wurtzite ZnO (No. 186), vacancy-H pair (V_O–Hᵢ) / HSE06 hybrid DFT / E_bind for Fermi energy at the valence band edge (energy cost of separating the pair) -0.66 eV
Fr₂MnFeC₆N₆ (No. 225) / r2SCAN meta-GGA / on-site magnetic moment m_Mn 4.23 μB / on-site magnetic moment m_Fe 0.06 μB
GaInAg₂S₄ (No. 82), S-site N / DD-RSH-CAM / acceptor level (0/-1) above E_v 1.04 eV / acceptor level (0/-1) below E_c 1.30 eV
Ta₃GaO₉ (No. 26) / r2SCAN meta-GGA / calculated minimum direct energy gap 3.42 eV
TiK₅Cl₈ (No. 65) / r2SCAN+U+rVV10 / effective mass of electrons along the crystallographic c axis 21 m0 / electron effective mass along [010] 28 m0 / electron effective mass along the a axis 36 m0
BaLa2TiN4 (Cmcm) / r2SCAN shifted to the HSE06 gap / calculated onset energy in excess of the band gap E_g 0.15 eV / threshold energy for direct absorption of 10 per micrometer 2.96 eV / linear absorption coefficient (direct transitions, 589 nm) 0.44 per μm / ideal solar conversion efficiency of a 0.5 micron thick PV cell without phonon-assisted absorption 17.9 %
SrBi2O4 (R-3m), +4.5% uniaxial strain along [11-20], other dimensions held / HSE06+D3(BJ) (remark: without LO-TO splitting) / ω_max(Γ) 715 cm^-1
ZnNi₄Ca₂Sb₃ (No. 115) / r2SCAN meta-GGA / σ_abs/V for a small spherical nanoparticle in water at λ = 400–700 nm 27 μm²/μm³ / σ_abs/V for a small spherical nanoparticle in water at λ = 700–1350 nm 7.4 μm²/μm³
In₃Pt₂PdY₃ (No. 189) / PBEsol + SOC / Eliashberg coupling constant λ 0.42 / percentage of the electron-phonon coupling constant λ from the three lowest branches 22 % / superconducting T_c 0.33 K / anisotropic T_c 0.37 K / critical temperature T_c estimated with McMillan's equation 0.38 K / Allen-Dynes superconducting critical temperature 0.39 K
Zn₂CaSb₂ (No. 164), Zn-on-Sb antisite defect, in the growth that favours it most / r2SCAN+rVV10 with HSE06 band edges / formation energy E_f of the defect with charge 0 for a Fermi level at the top of the valence band 1.85 eV / formation energy E_f of the defect with charge -1 for a Fermi level at the top of the valence band 1.86 eV / formation energy E_f of the defect with charge -2 for a Fermi level at the top of the valence band 2.31 eV / formation energy E_f of the defect with charge -3 for a Fermi level at the top of the valence band 2.88 eV
SnGeI₄ (No. 10) / r2SCAN+rVV10 / distance to the convex hull 7 meV atom⁻¹ / atomization energy per atom 2.63 eV per atom / volumetric mass density 5.08 g cm⁻³ / formation energy with SOC -0.392 eV per atom
CuMn₂Sb₃ (No. 115) / r2SCAN meta-GGA / N(E_F) 0.52 per eV per atom
Mo₂SeS₃(0001) surface (No. 156) / r2SCAN+rVV10 (remark: from the mean of two unlike faces) / surface electron affinity χ from a semilocal functional 4.39 eV / surface ionisation potential from a semi-local functional 5.19 eV
YNaI₄ (No. 10) / r2SCAN+rVV10 / valence band DOS mass 2.8 m0 / effective DOS N_v (T = 300 K) 1.2e+20 per cm³ / energy spacing of the two uppermost valence bands 0.00 eV
La₄P₃O₄ (No. 38) / r2SCAN meta-GGA / average net Bader charge per La atom 2.01 e / average net Bader charge per P atom -0.89 e / average net Bader charge per O atom -1.35 e
AlAu₂Mg (No. 123) / rMS-RPBEl / atomic volume 17 Å³/atom